Calculated properties

At the r²SCAN level, Mo4La3O16F [P-1, No. 2] shows an electron polaron level below the CBM of 2.39 eV and a self-trapping energy of the electron polaron of 1.05 eV.
At the r²SCAN level, KCuO2 [Cmcm] shows an electron polaron level below the CBM of 0.81 eV, a self-trapping energy of the electron polaron of 0.19 eV and a depth of the self-trapped electron level on Cu of 0.81 eV.
At the r²SCAN level, ReRbO3S [P21/c, No. 14] shows an electron polaron level below the CBM of 1.36 eV and a self-trapping energy of the electron polaron of 0.54 eV.